Simulation summary

Within PBEsol, Mg3STe2 (space group Imm2) (remark: doubtful: it relaxed to a cell whose proportions differ from the given one's by over 8%) is found to have a unit-cell volume of 351.3 Å³ and a number of atoms in the cell of 12.

Within r2SCAN+D3, C14 HfAl2 (space group P6_3/mmc) is found to have a unit-cell volume of 202.1 Å³, a number of formula units Z of 4 and a volume per atom of 16.84 Å³.